Simulation summary

Compound; Symmetry; Case; Method; Formation energy E_f [eV]
Cu2CdSiTeSe3; Cm, No. 8; V_Se^× center, selenium-rich environment; r2SCAN+rVV10; 2.53
La2Ir3NiP4; P-4m2, No. 115; V_Ir^× center (5-fold site), relative to the pure elements, supercell of 40 atoms; PET-OMat-S (machine-learned potential); 1.95